Computed values

| formula | space group | case | method | remark | result | measured |
|---|---|---|---|---|---|---|
| K3P6N11 | P4132 | interstitial K | HSE06 | - | transition level above valence band (+1/0) 5.05 eV; transition level below conduction band (+1/0) 0.34 eV | - |
| amorphous O0.625Al0.25Hf0.125 | - | Al vacancy (V_Al), mean over sites | HSE06 | this method failed its lab check; a learned potential made the glass | transition level above valence band (-1/-2) 1.99 eV; transition level below conduction band (-1/-2) 3.74 eV; transition level above valence band (-2/-3) 1.85 eV; transition level below conduction band (-2/-3) 3.88 eV; transition level above valence band (-1/-3) 1.92 eV; transition level below conduction band (-1/-3) 3.81 eV | - |
| monoclinic Rb6InP3S14 | C2/c | F substitutional on S (F_S), site 8f at 0.07 0.05 0.35 | r2SCAN+rVV10 with HSE06 band edges | - | transition level above valence band (+1/-1) 1.97 eV; transition level below conduction band (+1/-1) 1.09 eV | - |
| huntite-type holmium aluminium borate | - | Mg substitutional on Al (Mg_Al) | r2SCAN with HSE06 band edges | further charges may be stable; 4f levels left out | transition level above valence band (0/-1) 1.75 eV; transition level below conduction band (0/-1) 5.78 eV | - |
| monoclinic ZrO2 | P21/c | Hf on Zr's site next to a vacancy of O | r2SCAN | at or just beyond a band edge in HSE06 | transition level above valence band (-1/-2) 4.40 eV | - |
| rhombohedral MgAl2Se4 | R-3m | Al-on-Se antisite (Al_Se) | DD-RSH-CAM | further charges may be stable | transition level above valence band (+3/+2) 0.92 eV; transition level below conduction band (+3/+2) 1.77 eV; transition level above valence band (+2/+1) 1.25 eV; transition level below conduction band (+2/+1) 1.44 eV; transition level above valence band (+1/-1) 1.53 eV; transition level below conduction band (+1/-1) 1.16 eV | - |
| amorphous O0.625Al0.25Si0.125 | - | Ge substitutional on Al (Ge_Al), mean over sites | r2SCAN | the same calculation in HSE06 failed its lab check; a learned potential made the glass | transition level above valence band (+1/0) 2.76 eV; transition level above valence band (0/-1) 2.38 eV; transition level above valence band (+1/-1) 2.57 eV | - |
| triclinic Ru3Al2Si3 | P-1 | Si vacancy (V_Si), site 2i at 0.27 0.03 0.52 | HSE06 | - | transition level above valence band (-3/-4) 0.03 eV; transition level below conduction band (-3/-4) 0.57 eV | - |
| tetragonal Ag5(PO4)Se | P4/nmm | native Ag interstitial (Ag_i) | HSE06 | - | transition level above valence band (+1/0) 1.33 eV; transition level below conduction band (+1/0) 0.02 eV | - |
| B3 magnesium selenide | - | As substitutional on Se (As_Se) | HSE06 | further charges may be stable | transition level above valence band (+3/+1) 0.28 eV; transition level below conduction band (+3/+1) 3.39 eV; transition level above valence band (+1/0) 0.94 eV; transition level below conduction band (+1/0) 2.72 eV; transition level above valence band (0/-1) 1.70 eV; transition level below conduction band (0/-1) 1.97 eV | - |
| orthorhombic diyttrium trisulfide (Y2S3) | Pnma | F substitutional on S (F_S), site 4c at 0.27 0.25 0.19 | DD-RSH-CAM | - | transition level above valence band (+1/0) 1.64 eV; transition level below conduction band (+1/0) 0.02 eV | - |
| triclinic SrWON2 | P1 | C substitutional on N (C_N), site 1a at 1.0 0.03 0.5 | DD-RSH-CAM | - | transition level above valence band (0/-1) 0.80 eV; transition level below conduction band (0/-1) 0.72 eV | - |
| beta-lutetium disilicate | - | F substitutional on O (F_O), site 2c at 0 0 0.5 | r2SCAN with HSE06 band edges | - | transition level above valence band (+1/-1) 4.94 eV; transition level below conduction band (+1/-1) 1.60 eV | - |
| MgTa2Ir3Sb3 | Cc | Ir vacancy, site 4a at 0.36 0.41 0.11 | r2SCAN with HSE06 band edges | - | transition level above valence band (+1/0) 1.30 eV; transition level below conduction band (+1/0) 0.22 eV | - |
| cotunnite hafnium(IV) oxide | Pnma | Sc substitutional on Hf (Sc_Hf) | HSE06 | - | transition level above valence band (+1/-1) 0.84 eV; transition level below conduction band (+1/-1) 4.14 eV | - |
| Zn4TeSe3 | R3m | Dy on Zn's site, site 3a at 0 0 0.75 | HSE06 | 4f levels left out | transition level above valence band (+1/0) 1.50 eV; transition level below conduction band (+1/0) 0.02 eV | - |
| GeSiS3 | P21/c | interstitial Si | r2SCAN+rVV10 with HSE06 band edges | - | transition level above valence band (+3/+2) 0.06 eV; transition level below conduction band (+3/+2) 2.83 eV; transition level above valence band (+2/0) 1.14 eV; transition level below conduction band (+2/0) 1.76 eV; transition level above valence band (0/-1) 1.99 eV; transition level below conduction band (0/-1) 0.90 eV | - |
| tetragonal MgHg2CdTe4 | I-42m | F substitutional on Te (F_Te) | r2SCAN+rVV10 with HSE06 band edges | - | transition level above valence band (+1/-1) 0.90 eV; transition level below conduction band (+1/-1) 0.22 eV | - |
| tetragonal BaSr2AlO4F | I4/mcm | Ba vacancy (V_Ba) | r2SCAN with HSE06 band edges | - | transition level above valence band (-1/-2) 1.41 eV; transition level below conduction band (-1/-2) 4.71 eV | - |
| B-Ta2O5 | C2/c | C on Ta's site | r2SCAN with HSE06 band edges | - | transition level above valence band (+3/+2) 1.17 eV; transition level below conduction band (+3/+2) 3.53 eV | - |
| tetragonal SrGaAlS4 | P4/nbm | Si substitutional on Ga (Si_Ga) | DD-RSH-CAM | further charges may be stable | transition level above valence band (+1/-1) 4.15 eV; transition level below conduction band (+1/-1) 0.50 eV | - |
| tetragonal Rb2Cu2TiS4 | P4_2/mcm | Ti-on-Cu antisite (Ti_Cu) | r2SCAN with HSE06 band edges | - | transition level above valence band (+2/+1) 0.18 eV; transition level below conduction band (+2/+1) 2.46 eV; transition level above valence band (+1/0) 1.61 eV; transition level below conduction band (+1/0) 1.03 eV; transition level above valence band (0/-1) 2.62 eV; transition level below conduction band (0/-1) 0.01 eV | - |
| r-boron monosulfide | - | B vacancy (V_B) | r2SCAN+rVV10 with HSE06 band edges | further charges may be stable | transition level above valence band (0/-1) 0.21 eV; transition level below conduction band (0/-1) 2.75 eV; transition level above valence band (-1/-2) 2.57 eV; transition level below conduction band (-1/-2) 0.38 eV | - |
| orthorhombic BaAgScS3 | Pnma | Sc-on-Ba antisite (Sc_Ba) | r2SCAN with HSE06 band edges | further charges may be stable | transition level above valence band (+1/0) 1.62 eV; transition level below conduction band (+1/0) 0.26 eV | - |
| monoclinic Cu2HgIn2S5 | Cm | In-on-Hg antisite (In_Hg) | r2SCAN with HSE06 band edges | - | transition level above valence band (+1/0) 0.74 eV; transition level below conduction band (+1/0) 0.01 eV | - |
| orthorhombic Lu3AlO6 | Cmc2_1 | Cl substitutional on O (Cl_O), site 4a at 0 0.46 0.71 | r2SCAN with HSE06 band edges | - | transition level above valence band (+1/0) 5.06 eV; transition level below conduction band (+1/0) 0.74 eV; transition level above valence band (0/-1) 5.26 eV; transition level below conduction band (0/-1) 0.54 eV | - |
| tetragonal MgZnSe2 | I-42d | Tb substitutional on Zn (Tb_Zn) | HSE06 | 4f levels left out | transition level above valence band (+1/0) 3.02 eV; transition level below conduction band (+1/0) 0.04 eV | - |
| wurtzite indium monophosphide | - | S substitutional on P (S_P) | r2SCAN+rVV10 with HSE06 band edges | - | transition level above valence band (+1/0) 1.47 eV; transition level below conduction band (+1/0) 0.01 eV | InP (F-43m): defect level below the conduction band 7 meV, or 0.007 eV (for S, donor) |
| monoclinic LaBi3Se6 | P2_1/m | Bi-on-Se antisite (Bi_Se), site 2e at 0.57 0.25 0.4 | r2SCAN+rVV10 with HSE06 band edges | further charges may be stable | transition level above valence band (0/-1) 0.41 eV; transition level below conduction band (0/-1) 1.17 eV | - |
| rhombohedral thallium bismuth ditelluride (TlBiTe2) | R-3m | Bi vacancy (V_Bi) | HSE06 | - | transition level above valence band (+1/-3) 0.22 eV; transition level below conduction band (+1/-3) 0.45 eV | - |
| corundum (aluminum(III) oxide) | - | S substitutional on O (S_O) | DD-RSH-CAM | further charges may be stable | transition level above valence band (+4/+2) 2.70 eV; transition level below conduction band (+4/+2) 7.35 eV; transition level above valence band (+2/0) 3.16 eV; transition level below conduction band (+2/0) 6.89 eV | - |
| triclinic BaSi7P10 | P1 | native Ba interstitial (Ba_i) | HSE06 | further charges may be stable | transition level above valence band (+2/+1) 1.27 eV; transition level below conduction band (+2/+1) 0.11 eV; transition level above valence band (+1/0) 1.35 eV; transition level below conduction band (+1/0) 0.03 eV | - |